Within PBEsol, CaLuPd6Ge (No. 160) is found to have a net moment of 0.00 μB per formula unit.
RbBaSb (No. 216) was studied in r2SCAN, where its net moment per formula unit equals 0.00 μB.
Within LAK, RuPd3Co2Si3 (No. 38) (remark: another spin order may be lower) is found to have a net magnetic moment of 3.66 μB per formula unit.
Y3Tl5 (No. 63) was studied in r2SCAN, where its magnetic moment equals 0.00 μB/formula unit.
FeInIrO6 (No. 143) was studied in r²SCAN+U (remark: the magnetic order is undecided), where its net moment per formula unit equals 0.00 μB.
orthorhombic BaCO3 (No. 62) was studied in r2SCAN, where its net moment equals 0.00 μB per formula unit.
Cr3Fe3Ge2 (Amm2) was studied in PBE (remark: another spin order may be lower), where its total spin moment equals 6.09 μB/formula unit.
Sr3Pd13Sb2 (No. 123) was studied in r2SCAN, where its magnetic moment per formula unit equals 0.00 μB.
MnCoPtGa (No. 216) was studied in r2SCAN, where its net magnetic moment equals 5.09 μB per formula unit.
EuGeO4H2 (I-42d) was studied in r2SCAN (remark: the magnetic order is undecided), where its total magnetic moment per formula unit equals 7.00 μB.
Within LDA, MnVB6 (Cm) (remark: another spin order may be lower) is found to have a total spin moment of 0.74 μB per formula unit.
VCoIr6 (No. 123) was studied in r2SCAN, where its total magnetic moment equals 0.00 μB per formula unit.
Within r²SCAN+U, HfTi3O5 (C2/m) is found to have a total magnetic moment of 0.00 μB per formula unit.
CaTiFe4P4 (No. 38) was studied in r²SCAN+rVV10, where its magnetic moment per formula unit equals 0.59 μB.
Within r2SCAN, MnGe2O5 (P-1) (remark: not the ground state) is found to have a total spin moment of 5.00 μB/formula unit.
HfWSi (No. 189) was studied in r2SCAN, where its total magnetic moment per formula unit equals 0.00 μB.
Within r2SCAN, PbZnF6 (R-3) is found to have a total spin moment of 0.00 μB/formula unit.
Ag2CoSn (No. 194) was studied in r2SCAN (remark: doubtful; another spin order may be lower), where its magnetic moment equals 1.48 μB per formula unit.
Sc3GaN2 (No. 194) was studied in LDA, where its total magnetic moment equals 0.00 μB per formula unit.
RhNiCu (No. 156) was studied in PBEsol, where its total magnetic moment equals 1.05 μB per formula unit.
Within r2SCAN, ZnInGaO4 (No. 74) is found to have a magnetic moment of 0.00 μB per formula unit.
MgBeSi2Sb4 (I-4) was studied in r2SCAN, where its magnetic moment equals 0.00 μB per formula unit.
LiPd2Ni9 (No. 164) was studied in r²SCAN+SOC (remark: another spin order may be lower), where its net moment equals 6.64 μB per formula unit.
Within r2SCAN, YCu2 (No. 191) is found to have a total spin moment of 0.00 μB/formula unit.